Calculated properties

| Formula | Symmetry | Method | Result |
|---|---|---|---|
| HfZrO | P2_1/c | r2SCAN meta-GGA | L* value 72; a* coordinate in CIELAB color space 2; b* coordinate in CIELAB colour space 3; CIELAB chroma C* 3 |
| Fr2CaH4 | I4/mmm | r²SCAN+SOC | valence-band spin splitting 0.00 meV; valence-band spin-splitting constant 0.00 eV Å; CB spin splitting 0.00 meV; spin-splitting parameter α of the conduction band 0.00 eV Å |